First-principles data

According to r2SCAN with HSE06 band edges, Br on N's site in Li6NBr3 (Ibca) (site 8a at 0 0 0) (remark: further charges may be stable) has a zero-phonon line (ZPL) for hole capture at q = +1 of 2.67 eV, a structural relaxation energy after a defect of charge +1 captures a hole of 1.51 eV, a mean phonon energy Eph for capture of a hole by the +1 charge state of 39 meV, a lower-bound estimate of the Huang–Rhys parameter S for hole trapping in charge state +1 of 38.8, a classical barrier for nonradiative hole capture in charge state +1 of 0.23 eV and a photoluminescence peak energy for radiative recombination of a valence-band hole with the defect in charge state +1 of 1.17 eV.
At the DD-RSH-CAM level, a missing oxygen atom (V_O) in HfSiO4 (I41/amd, #141) shows a zero-phonon transition energy for electron capture by the q = +1 defect of 4.65 eV, a relaxation energy for electron capture in charge state +1 of 1.50 eV, an average phonon energy ⟨ħω⟩ for electron trapping at a defect of charge +1 of 71 meV, a lower-bound Huang-Rhys factor for capture of an electron by the defect with charge +1 of 21.1, a classical energy barrier to non-radiative electron capture by the defect in charge state +1 of 1.66 eV and an emission peak energy for radiative electron capture in charge state +1 of 3.15 eV.
According to r2SCAN+rVV10 with HSE06 band edges, selenium on the phosphorus site (Se_P) in NaP15 (P-1, #2) (site 2i at 0.11 0.91 0.35) has a zero-phonon line (ZPL) for hole capture at q = 0 of 1.48 eV, a structural relaxation energy after a defect of charge 0 captures a hole of 0.53 eV, a mean phonon energy Eph for capture of a hole by the 0 charge state of 21 meV, a lower-bound estimate of the Huang–Rhys parameter S for hole trapping in charge state 0 of 25.5, a classical barrier for nonradiative hole capture in charge state 0 of 0.42 eV and a photoluminescence peak energy for radiative recombination of a valence-band hole with the defect in charge state 0 of 0.95 eV.
At the r2SCAN+rVV10 with HSE06 band edges level, a missing cadmium atom (V_Cd) in ordered Cd0.5Zn0.5Te (Cm, #8) (site 2a at 0.24 0 0.91) (remark: further charges may be stable) shows a zero-phonon transition energy for electron capture by the q = -1 defect of 1.11 eV.
At the r2SCAN with HSE06 band edges level, nitrogen on the oxygen site (N_O) in pyrochlore Sn2Lu2O7 (site 48f at 0.41 0.12 0.12) shows a zero-phonon transition energy for electron capture by the q = 0 defect of 2.44 eV, a relaxation energy for electron capture in charge state 0 of 1.23 eV, an average phonon energy ⟨ħω⟩ for electron trapping at a defect of charge 0 of 49 meV, a lower-bound Huang-Rhys factor for capture of an electron by the defect with charge 0 of 25.2, a classical energy barrier to non-radiative electron capture by the defect in charge state 0 of 0.30 eV and an emission peak energy for radiative electron capture in charge state 0 of 1.21 eV.
At the r2SCAN with HSE06 band edges level, aluminum on the zinc site (Al_Zn) in Rh2ZnO4 spinel (remark: further charges may be stable) shows a zero-phonon line (ZPL) for hole capture at q = 0 of 2.69 eV, a structural relaxation energy after a defect of charge 0 captures a hole of 0.67 eV, a mean phonon energy Eph for capture of a hole by the 0 charge state of 50 meV, a lower-bound estimate of the Huang–Rhys parameter S for hole trapping in charge state 0 of 13.4, a classical barrier for nonradiative hole capture in charge state 0 of 1.53 eV and a photoluminescence peak energy for radiative recombination of a valence-band hole with the defect in charge state 0 of 2.02 eV.
At the r2SCAN with HSE06 band edges level, Al vacancy in Al2Se3 (Cc) (site 4a at 0.16 0.4 0.49) (remark: further charges may be stable) shows a zero-phonon line (ZPL) for hole capture at q = -2 of 1.53 eV, a structural relaxation energy after a defect of charge -2 captures a hole of 1.05 eV, a mean phonon energy Eph for capture of a hole by the -2 charge state of 9 meV, a lower-bound estimate of the Huang–Rhys parameter S for hole trapping in charge state -2 of 122.6 and a classical barrier for nonradiative hole capture in charge state -2 of 0.06 eV.
According to r2SCAN with HSE06 band edges, a missing scandium atom (V_Sc) in Sc2SrO4 (Pnma, #62) (site 4c at 0.07 0.25 0.39) (remark: further charges may be stable) has a zero-phonon transition energy for electron capture by the q = -2 defect of 3.18 eV, a relaxation energy for electron capture in charge state -2 of 1.03 eV, an average phonon energy ⟨ħω⟩ for electron trapping at a defect of charge -2 of 57 meV, a lower-bound Huang-Rhys factor for capture of an electron by the defect with charge -2 of 18.1, a classical energy barrier to non-radiative electron capture by the defect in charge state -2 of 1.12 eV and an emission peak energy for radiative electron capture in charge state -2 of 2.15 eV.
According to r2SCAN with HSE06 band edges, an interstitial copper atom (Cu_i) in witherite (BaCO3) (remark: further charges may be stable) has a zero-phonon line (ZPL) for hole capture at q = -1 of 4.43 eV, a structural relaxation energy after a defect of charge -1 captures a hole of 1.50 eV, a mean phonon energy Eph for capture of a hole by the -1 charge state of 48 meV, a lower-bound estimate of the Huang–Rhys parameter S for hole trapping in charge state -1 of 31.0, a classical barrier for nonradiative hole capture in charge state -1 of 1.43 eV and a photoluminescence peak energy for radiative recombination of a valence-band hole with the defect in charge state -1 of 2.93 eV.
According to r2SCAN+rVV10 with HSE06 band edges, a silicon antisite on the beryllium site (Si_Be) in BeCu2SiTe4 (I-42m, #121) has a zero-phonon transition energy for electron capture by the q = +1 defect of 0.52 eV and a relaxation energy for electron capture in charge state +1 of 0.44 eV.
At the r2SCAN with HSE06 band edges level, Zr on Sc's site in Y3ScO6 (Cmc21) shows a zero-phonon line (ZPL) for hole capture at q = 0 of 4.44 eV, a structural relaxation energy after a defect of charge 0 captures a hole of 1.12 eV, a mean phonon energy Eph for capture of a hole by the 0 charge state of 58 meV, a lower-bound estimate of the Huang–Rhys parameter S for hole trapping in charge state 0 of 19.3, a classical barrier for nonradiative hole capture in charge state 0 of 2.46 eV and a photoluminescence peak energy for radiative recombination of a valence-band hole with the defect in charge state 0 of 3.32 eV.
According to r2SCAN with HSE06 band edges, a missing oxygen atom (V_O) in beta-Mg2SiO4 (site 4e at 0 0.25 0.78) (remark: further charges may be stable) has a zero-phonon transition energy for electron capture by the q = +2 defect of 3.87 eV.
According to r2SCAN+rVV10 with HSE06 band edges, Zr on Y's site in Rb2YScTe4 (P2/m) has a zero-phonon line (ZPL) for hole capture at q = 0 of 1.19 eV, a structural relaxation energy after a defect of charge 0 captures a hole of 0.25 eV, a mean phonon energy Eph for capture of a hole by the 0 charge state of 20 meV, a lower-bound estimate of the Huang–Rhys parameter S for hole trapping in charge state 0 of 12.9, a classical barrier for nonradiative hole capture in charge state 0 of 0.87 eV and a photoluminescence peak energy for radiative recombination of a valence-band hole with the defect in charge state 0 of 0.94 eV.
According to r2SCAN with HSE06 band edges, a gallium antisite on the lanthanum site (Ga_La) in GaLa3O6 (Cmc21, #36) (site 8b at 0.19 0.39 0.04) (remark: further charges may be stable) has a zero-phonon line (ZPL) for hole capture at q = -2 of 3.76 eV, a structural relaxation energy after a defect of charge -2 captures a hole of 1.34 eV, a mean phonon energy Eph for capture of a hole by the -2 charge state of 45 meV, a lower-bound estimate of the Huang–Rhys parameter S for hole trapping in charge state -2 of 29.5 and a photoluminescence peak energy for radiative recombination of a valence-band hole with the defect in charge state -2 of 2.42 eV.
According to r2SCAN with HSE06 band edges, lithium on the calcium site (Li_Ca) in heidornite (Na2Ca3B5O18S2H2Cl) (site 4e at 0 0.39 0.25) (remark: further charges may be stable) has a zero-phonon transition energy for electron capture by the q = 0 defect of 5.56 eV, a relaxation energy for electron capture in charge state 0 of 1.58 eV, an average phonon energy ⟨ħω⟩ for electron trapping at a defect of charge 0 of 107 meV, a lower-bound Huang-Rhys factor for capture of an electron by the defect with charge 0 of 14.7, a classical energy barrier to non-radiative electron capture by the defect in charge state 0 of 2.51 eV and an emission peak energy for radiative electron capture in charge state 0 of 3.98 eV.
At the r2SCAN+rVV10 with HSE06 band edges level, manganese on the tungsten site (Mn_W) in 2H-WSe2 shows a zero-phonon line (ZPL) for hole capture at q = -1 of 0.91 eV, a structural relaxation energy after a defect of charge -1 captures a hole of 0.04 eV, a photoluminescence peak energy for radiative recombination of a valence-band hole with the defect in charge state -1 of 0.87 eV and a luminescence band width at room temperature for capture of a hole by the defect with charge -1 of 0.11 eV.